Calculated properties

Task: estimate the r2SCAN+rVV10 result for TlGaZrBr$_{6}$ [P$\bar{3}$1c].
Answer: principal component of the electric field gradient at the thallium site 2.13 ×10²¹ V/m², EFG asymmetry parameter η at the Tl site 0.00, principal component of the electric field gradient at the gallium site 0.72 ×10²¹ V/m², EFG asymmetry parameter η at the Ga site 0.00, Ga quadrupolar coupling constant C$_{Q}$ (absolute value) 2.96 MHz and highest pure quadrupole resonance frequency of gallium 1.48 MHz

Q: What does r2SCAN+rVV10 give for FrEuZnTe$_{3}$ [Cmcm]?
A: The mean atoms-in-molecules (AIM) charge on Fr is 0.79 e, the mean atoms-in-molecules (AIM) charge on Eu is 1.53 e, the mean atoms-in-molecules (AIM) charge on Zn is 0.53 e and the mean atoms-in-molecules (AIM) charge on Te is -0.95 e.